compound & space group & theory & remark & result \\
\hline
Mg13Ni4VO18 & #5 & r2SCAN+U & - & cell volume (Z = 4) 1339 Å³ \\
NbIrCo & #194 & PET-OMat-S (machine-learned potential) & - & volume of the conventional unit cell (Z = 2) 84.97 Å³ \\
BaCu(SO4)2 & #2 & r2SCAN+U & - & unit cell volume 152.6 Å³; number of formula units Z 1 \\
YCoIn2 & Cmcm & r²SCAN & - & unit cell volume (16 atoms) 327.8 Å³ \\
TiPd5 & #216 & EAM (force field) & - & conventional cell volume 384.3 Å³; number of atoms in the cell 24 \\
Cs3ClBr2 & Immm & r²SCAN & - & unit cell volume (12 atoms) 563.1 Å³ \\
Ti2Bi5Se12 & C2/m & r²SCAN & - & conventional cell volume (Z = 2) 1052 Å³ \\
Pb3Sn5 & #21 & SevenNet-l3i5 (machine-learned potential) & - & cell volume (16 atoms) 486.0 Å³ \\
LaYIr4 & R-3m & r²SCAN & - & conventional cell volume (hexagonal axes, Z = 6) 664.9 Å³ \\
Hf3TaNb2Au2 & #107 & PET-OMat-S (machine-learned potential) & - & unit cell volume (Z = 2) 309.3 Å³ \\
GaAl2PAs2 & #119 & PET-OMAD-S (machine-learned potential) & - & unit cell volume 263.8 Å³; number of formula units Z 2 \\
Pt2Al3 & #164 & PBEsol & - & unit cell volume 79.34 Å³; number of formula units Z 1 \\
SrO & #136 & HSE06 & doubtful: two programs disagree under PBEsol & conventional cell volume (8 atoms) 181.7 Å³ \\
LuTiN2 & #166 & r²SCAN & - & unit cell volume (hexagonal axes) 133.9 Å³; number of atoms in the cell 12 \\
Cd3SSeTe & #156 & revPBE+D3 & - & unit cell volume 172.4 Å³; number of formula units Z 1; volume per atom 28.73 Å³ \\
GaAl4As5 & #119 & PBEsol & - & volume of the unit cell (20 atoms) 456.3 Å³ \\
ZrVS2 & #51 & r²SCAN & - & unit-cell volume (8 atoms) 133.2 Å³ \\
CsKCd2As2 & P4mm & r2SCAN+rVV10 & - & cell volume 177.1 Å³; number of formula units Z 1 \\
YMg2Au2 & #11 & r²SCAN & - & unit cell volume (Z = 2) 210.2 Å³; volume per atom 21.02 Å³ \\
TiIr2Al & I4/mmm & HSE06 & - & unit cell volume (8 atoms) 112.8 Å³; volume per atom 14.10 Å³ \\
MgZnSnAl2 & #107 & r2SCAN+SOC & - & unit-cell volume (Z = 2) 204.5 Å³ \\
Al4NPAs2 & #121 & PET-MAD-S 1.6 (machine-learned potential) & - & volume of the unit cell (Z = 2) 294.6 Å³ \\
La2Y3 & Pnma & r²SCAN & - & volume of the conventional unit cell (Z = 4) 709.2 Å³ \\
Ba3CeMgS6 & #167 & r2SCAN+rVV10 & - & cell volume (hexagonal axes) 1729 Å³; number of formula units Z 6 \\